r²SCAN+rVV10 run on La2U2Se7 in Imm2 finished: μ_0M = 0.16 T